DFT results

- cubic Cd4RhY (F-43m): PET-OMat-S (machine-learned potential) formation energy -0.17 eV atom⁻¹
- monoclinic O4PuRb4 (C2/m): r2SCAN+rVV10 occupation n_4p per Rb atom 5.9, centre of gravity of the occupied Rb 4p states with respect to the Fermi energy -12.52 eV, occupation n_6d per Pu atom 1.5, centre of gravity of the occupied Pu 6d states with respect to the Fermi energy -4.47 eV, occupation n_5f per Pu atom 4.8, centre of gravity of the occupied Pu 5f states with respect to the Fermi energy -2.45 eV
- Fm-3m Rh(111) on F-43m GaAs(111)B: r2SCAN+rVV10 (remark: this method failed a lab check: work of separation) work of separation W_sep 3.08 J/m2
- trigonal CrGdO6Te (P-31c), at 300 K: r2SCAN+U phonon frequency below which 50% of the heat is carried for a grain size of 100 nm 89 cm⁻¹, phonon frequency below which 90% of the heat is carried for a grain size of 100 nm 325 cm⁻¹